First-principles data

Formula  Symmetry  Theory  Result
AlTiZn2  P4/mmm  r2SCAN  conventional cell volume 59.00 Å³; number of atoms in the cell 4
PtRuSc2  P4/mmm  r2SCAN  conventional cell volume 67.48 Å³; number of formula units Z 1
Sb4Y3Zr  Cmmm  r2SCAN+rVV10  conventional cell volume (16 atoms) 449.3 Å³; volume per atom 28.08 Å³
GeNiTa  Imm2  LDA  cell volume V (Z = 4) 163.6 Å³
MoN4Nb2Zr  P3m1  r2SCAN  unit-cell volume (8 atoms) 86.37 Å³; volume per atom 10.80 Å³
Pt9Cd2In  P-3m1  HSE06  unit cell volume 192.0 Å³; number of atoms in the cell 12
Al7Cu24Sn  I4/mmm  r2SCAN  unit-cell volume 787.2 Å³; number of atoms in the cell 64
LuO3Y  P3m1  revPBE  cell volume (Z = 1) 68.58 Å³